Computed values

Calculations on La3As2O7Br (space group No. 136) with r2SCAN yield a distance to the convex hull of 0.0 meV per atom, an atomization energy per atom of 5.81 eV atom⁻¹ and a density ρ of 5.25 g/cc.
Calculations on YTe3 (space group Cmcm) with r2SCAN+D4 yield an interlayer slip barrier per unit area of 3.31 meV Å⁻² and an interlayer slip barrier (harder-to-shear interface if there are two) of 3.31 meV Å⁻².